First-principles data

## Cd2SeTe in R3m
BLYP results
unit-cell volume (hexagonal axes, 12 atoms): 420.6 Å³
volume per atom: 35.05 Å³

## orthorhombic Al₄PSb₃ in Pmm2, no. 25
PET-OMAD-S (machine-learned potential) results
unit cell volume: 213.0 Å³
number of formula units Z: 1
volume per atom: 26.62 Å³

## FeNi5 in P-3m1
PET-OMat-S (machine-learned potential) results
unit cell volume (6 atoms): 65.44 Å³

## tetragonal AgYS₂ in I4₁md, no. 109
r2SCAN results
conventional cell volume: 351.8 Å³
number of formula units Z: 4

## wurtzite gallium(III) nitride in P6₃mc, no. 186
PBEsol, at 300 K with vibrations, on the crystal relaxed again in that results
unit cell volume (Z = 2): 45.88 Å³
volume per atom: 11.47 Å³

## rhombohedral CuTaO₃ in R-3c, no. 167
PBEsol results
cell volume V (hexagonal axes): 328.6 Å³
number of atoms in the cell: 30

## cubic antiperovskite Ba₃NAs
PBEsol results
volume of the unit cell: 157.2 Å³
number of atoms in the cell: 5

## triclinic Cu₄ZnSn in P-1, no. 2
PBEsol results
remark: doubtful: it relaxed to a cell whose proportions differ from the given one's by over 8%
unit-cell volume: 81.12 Å³
number of atoms in the cell: 6
volume per atom: 13.52 Å³